DFT results

Q: What does r2SCAN with HSE06 band edges give for a Sb-for-Sn substitution in Ba<sub>3</sub>Sn<sub>2</sub> (P4<sub>3</sub>2<sub>1</sub>2) (growth conditions giving the lowest defect formation energy) (remark: further charges may be stable)?
A: The formation energy (charge +1, Fermi level at VBM) is 0.15 eV and the formation energy (charge 0, Fermi level at VBM) is 0.89 eV.

Task: estimate the PET-OMAD-S (machine-learned potential) result for MgCuSn<sub>2</sub>Sb<sub>4</sub> (I-4).
Answer: arithmetic mean of the Voigt and Reuss shear moduli 10.51 GPa, Hill-averaged Young's modulus 29.19 GPa, C<sub>11</sub> 51.67 GPa, C<sub>12</sub> 41.03 GPa, C<sub>13</sub> 38.85 GPa and C<sub>33</sub> 52.36 GPa

Task: estimate the r²SCAN result for BaAgAl (C2/m).
Answer: incompressibility 36 GPa

Q: What does r²SCAN give for CeSbN (P4/nmm)?
A: The theoretical bandgap is 0.00 eV.

Task: estimate the r2SCAN+U shifted to the HSE06 gap result for Rb₂CdMnF₆ (Fm3̄m).
Answer: direct-transition absorption onset at α = 10 × 10⁴ cm⁻¹ 5.62 eV, absorption coefficient at 589 nm from direct transitions 0.00 per μm and maximum theoretical PV efficiency for a 0.5-micrometer-thick absorber (direct absorption only) 0.0 %

Task: estimate the r²SCAN result for CdZn<sub>2</sub>Se<sub>3</sub> (Cc).
Answer: formation energy -0.81 eV/atom

Task: estimate the r2SCAN+rVV10 with HSE06 band edges result for the Er<sub>2</sub>O<sub>2</sub>Se(0001)/CaF<sub>2</sub>(111) interface (remark: 4f levels left out).
Answer: E<sub>v</sub>(Er<sub>2</sub>O<sub>2</sub>Se) - E<sub>v</sub>(CaF<sub>2</sub>) 5.03 eV and E<sub>c</sub>(Er<sub>2</sub>O<sub>2</sub>Se) - E<sub>c</sub>(CaF<sub>2</sub>) -1.49 eV

Q: What does r2SCAN+U give for LaMn<sub>2</sub>AmO<sub>6</sub> (Pmc2<sub>1</sub>)?
A: The formation energy is -2.86 eV/atom.

Task: estimate the r2SCAN+rVV10 result for Rb2HgSnTe4 (I-42m).
Answer: ρ 5.77 g/cc, E<sub>compound</sub> − E<sub>competing</sub> phases -28 meV atom⁻¹ and cohesive energy of the solid 2.67 eV/atom

Q: What does PBE0 give for Cd4ZnSSe4 (R3m)?
A: The theoretical bandgap is 2.23 eV.

Q: What does HSE06 give for TiWInC (P-6m2)?
A: The mean atomic volume is 14.5 A^3/atom.

Task: estimate the r²SCAN result for interstitial C next to interstitial N in 4H-SiC (P63mc) (remark: N_i can rearrange into a lower defect).
Answer: binding energy E<sub>b</sub> (C<sub>i</sub><sup>•</sup> + N<sub>i</sub><sup>×</sup> ⇌ (C<sub>i</sub>-N<sub>i</sub>)<sup>•</sup>, energy released on pairing) 4.20 eV and binding energy E<sub>b</sub> (C<sub>i</sub><sup>×</sup> + N<sub>i</sub>′ ⇌ (C<sub>i</sub>-N<sub>i</sub>)′, energy released on pairing) 2.56 eV

Task: estimate the LDA result for CaScS2 (R-3m).
Answer: average DOS within approximately ±0.2 eV of the Fermi level 0.386 states/eV per atom and ⟨v<sub>F</sub>⟩ 5.595 10⁵ m/s

Q: What does Boltzmann equation in r2SCAN+rVV10, with Zn's mass set to 32.1 give for Zn<sub>4</sub>TeS<sub>3</sub> (R3m) (temperature: 300, grain: 20, mass of: Zn, mass: 32.1)?
A: The coherence fraction κ<sub>C</sub>/(κ<sub>P</sub> + κ<sub>C</sub>) at 300 K from r2SCAN BTE calculations with one element's mass modified is 2.00 %, the Γ<sub>4ph</sub>/Γ<sub>total</sub> of heat-carrying phonons at 300 K (r2SCAN, BTE, mass of one element changed) is 14.0 %, the mean free path Λ<sub>50</sub> at which the normalized cumulative κ<sub>lat</sub> reaches 0.5 (r²SCAN BTE, one element's mass modified, T = 300 K) is 62.2 nm, the r2SCAN phonon thermal conductivity in the a direction at 300 K from Boltzmann transport theory with one element's mass artificially altered is 15.08 W m⁻¹ K⁻¹, the b-axis lattice thermal conductivity at 300 K (BTE, r2SCAN) with the atomic mass of one element changed is 15.08 W m⁻¹ K⁻¹ and the c-axis lattice thermal conductivity at 300 K from the Boltzmann transport equation in r2SCAN with the atomic mass of one element altered is 7.85 W m⁻¹ K⁻¹.

Q: What does r²SCAN give for InTa<sub>3</sub>O<sub>9</sub> (P2<sub>1</sub>/m)?
A: The n(O 2p) per atom summed over filled states is 4.9 and the mean energy of the filled oxygen 2p states measured from the valence band edge is -2.25 eV.

Q: What does r2SCAN+rVV10 give for C4H7Al3FN2O12P3 (P-1)?
A: The energy above hull (E<sub>hull</sub>) is 90 meV atom⁻¹, the cohesive energy of the solid is 5.33 eV/atom and the ρ is 2.08 g/cc.